First-principles data

α-B (R-3m) by LDA => cell volume V (hexagonal axes, 36 atoms) 251.4 Å³
ordered Ag5Si0.5Ge0.5 (Imm2) by HSE12 => cell volume V 416.3 Å³, number of atoms in the cell 24, volume per atom 17.34 Å³
C4HgK2N4 (Fd-3m) by r2SCAN0 => cell volume V (88 atoms) 2098 Å³
BiCs2K2O12Ta3 (Fmmm) by MACE-MPA-0 (machine-learned potential) => cell volume V (80 atoms) 1148 Å³
In9La3Pd2 (Immm) by r²SCAN => cell volume V 695.8 Å³, number of atoms in the cell 28, volume per atom 24.85 Å³
SSi (Cmc2_1) by r2SCAN+rVV10 => cell volume V 177.1 Å³, number of formula units Z 4
Ga3SSe2 (P3m1) by LDA => cell volume V 271.0 Å³, number of atoms in the cell 12, volume per atom 22.59 Å³
RhTiZr2 (P4/mmm) by r²SCAN => cell volume V (4 atoms) 75.24 Å³
Hf2O6Sn (Immm) by GGA-PBEsol => cell volume V (Z = 2) 192.7 Å³
Ag2GeZn (Fm-3m) by PW91 => cell volume V 281.3 Å³, number of formula units Z 4
Ba2CeO6Ta (C2/m) by r2SCAN+U => cell volume V (20 atoms) 319.6 Å³
Ag2HgSiSTe3 (Cm) by HSE => cell volume V (Z = 2) 476.9 Å³, volume per atom 29.81 Å³
AlGaInP3 (Cmc2_1) by LDA => cell volume V (24 atoms) 514.0 Å³
In7N2P5 (R3m) by SevenNet-l3i5 (machine-learned potential) => cell volume V (hexagonal axes, Z = 3) 965.7 Å³, volume per atom 22.99 Å³
stibnite Sb2S3 (Pnma) by HSE06+D3 => cell volume V (Z = 4) 492.6 Å³
Ru2HfSi (P4/mmm) by MS0 => cell volume V 57.46 Å³, number of atoms in the cell 4
RbIBr2 (R-3m) by r²SCAN => cell volume V (hexagonal axes, 12 atoms) 656.3 Å³
Ba2CuO3 (Immm) by r2SCAN+rVV10 => cell volume V 201.7 Å³, number of formula units Z 2
MoNTa2 (P4/nmm) by r²SCAN => cell volume V 659.0 Å³, number of formula units Z 12
zinc-blende ZnSe (F-43m) by GGA-PBEsol => cell volume V 179.5 Å³, number of formula units Z 4, volume per atom 22.44 Å³
AsLi2PSr (I4mm) by GGA-PBEsol => cell volume V (Z = 2) 191.6 Å³
CoCuNi (P3m1) by GGA-PBE => cell volume V 33.83 Å³, number of formula units Z 1
AsLaPd (I4_1md) by HSE => cell volume V 271.4 Å³, number of atoms in the cell 12, volume per atom 22.62 Å³
Cd7HgSeTe7 (Pmm2) by HSE => cell volume V (16 atoms) 553.8 Å³, volume per atom 34.61 Å³
GeC (R-3m) by LDA => cell volume V (hexagonal axes) 183.1 Å³, number of formula units Z 6
Bi2S3Y4 (P-6m2) by PET-OMat-S (machine-learned potential) => cell volume V 258.1 Å³, number of formula units Z 1
N4Sc3Ti (Cmmm) by GGA-PBEsol => cell volume V (16 atoms) 169.0 Å³
O4SrW (I4_1/amd) by LAK => cell volume V 411.5 Å³, number of formula units Z 4
Zr3Ni4SiGe3 (Imm2) by MACE-MPA-0 (machine-learned potential) => cell volume V (22 atoms) 331.6 Å³
Se3Si (P2_1/m) by rev-vdW-DF2 => cell volume V 193.1 Å³, number of formula units Z 2
Mg2PbZnSe4 (I-42m) by HISS+SOC => cell volume V 447.7 Å³, number of formula units Z 2
C4N2TiV5 (C2) by r²SCAN => cell volume V 215.8 Å³, number of formula units Z 2